DFT results

* Mo<sub>2</sub>ZrSi<sub>3</sub>C<sub>6</sub> (P3m1): PBEsol formation energy from the elements 0.10 eV per atom
* Sc6PtBi2 (P31m): PBEsol electronic DOS in a window of about ±0.4 eV centered on the Fermi energy 1.207 states/eV per atom